Calculated properties

Formula, Space group, System, Functional, Conduction-band effective mass [mₑ]
ordered In₀.₄Al₀.₆P, R3m, "(0001) biaxial strain, ε = +2%", DFT (LDA), 0.36
Cs₂Rb₂OIBr, I4mm, -, r2SCAN+D3(BJ)-ATM, 0.38